Computed values

r2SCAN+D3(BJ) gives GeGaSbSe [P3m1, No. 156] a conventional cell volume (4 atoms) of 109.0 Å³.

r2SCAN predicts that YSc4GaN6 [P3m1, No. 156] has a conventional cell volume (12 atoms) of 138.8 Å³.

r2SCAN+rVV10 gives Na2GeBr4 [Fmm2, No. 42] a conventional cell volume (28 atoms) of 805.6 Å³.

r2SCAN gives MnGa14SiAs16 [Cm, No. 8] a conventional cell volume (64 atoms) of 1457 Å³.

PET-OMat-S (machine-learned potential) gives Fe5PtCoNi3 [P4mm] a conventional cell volume (Z = 1) of 115.9 Å³ and a volume per atom of 11.59 Å³.

PBEsol predicts that Hf2Zr3Ge5 [R-3m, No. 166] has a conventional cell volume (hexagonal axes) of 588.6 Å³, a number of formula units Z of 3 and a volume per atom of 19.62 Å³.

r2SCAN+D3 gives K3Nb2AsSe11 [Cc, No. 9] a conventional cell volume (Z = 4) of 1872 Å³.

PBEsol predicts that In3As2N [Cmc21, No. 36] has a conventional cell volume of 552.3 Å³ and a number of formula units Z of 4.

SevenNet-0 (machine-learned potential) predicts that Cd2SSe [Cm] has a conventional cell volume of 224.7 Å³ and a number of atoms in the cell of 8.

vdW-DF2 predicts that PbZn4Se5 [I4/mmm, No. 139] has a conventional cell volume (Z = 2) of 487.5 Å³ and a volume per atom of 24.37 Å³.

MACE-MPA-0 (machine-learned potential) gives Ag2In5Sn [Cm, No. 8] a conventional cell volume of 393.1 Å³ and a number of atoms in the cell of 16.

GAM gives Ba2AgO3 [Immm, No. 71] a conventional cell volume of 232.8 Å³ and a number of atoms in the cell of 12.

r2SCAN gives Na2CdSnTe4 [I-42m, No. 121] a conventional cell volume (Z = 2) of 507.0 Å³.

SevenNet-0+D3(BJ) (machine-learned potential) predicts that Bi2Te2Se [C2/m, No. 12] has a conventional cell volume (Z = 2) of 316.6 Å³.

r2SCAN predicts that InAl3As4 [Pmm2, No. 25] has a conventional cell volume of 193.0 Å³, a number of atoms in the cell of 8 and a volume per atom of 24.13 Å³.

PBE gives AuGaSSe [R3m, No. 160] a conventional cell volume (hexagonal axes) of 231.4 Å³ and a number of atoms in the cell of 12.